Simulation summary

Compound	Space group	System	Method	Remark	Result
Pd₂CuZn₂Al	Pmc2₁, no. 26	-	r2SCAN	-	crystal density 8.83 g/cc; energy relative to competing phases 30 meV/atom; cohesive energy of the solid 3.62 eV atom⁻¹; density of states at the Fermi level 0.30 per eV per atom
cuspidine-type Nd₄Al₂O₉	-	-	r2SCAN	4f levels left out	band gap pressure coefficient 30.6 meV/GPa; theoretical dE_g/d ln V -3.90 eV; theoretical volume deformation potential of the minimum direct band gap -3.90 eV; modulus of hydrostatic compression 128 GPa
BaTe₂	I4/mcm, no. 140	at 300 K	r2SCAN+rVV10	-	frequency at which the normalised accumulated lattice thermal conductivity for 100 nm crystallites reaches 50% 43 cm⁻¹; frequency at which the normalised accumulated lattice thermal conductivity for 100 nm crystallites reaches 90% 85 cm⁻¹
SbN₂F₅	Immm, no. 71	-	r2SCAN+rVV10 and r2SCAN	-	conduction-band Fröhlich electron–phonon coupling constant 5.02; polaronic binding energy of a conduction electron 217 meV; αh 14.5; mean polar LO phonon energy 40 meV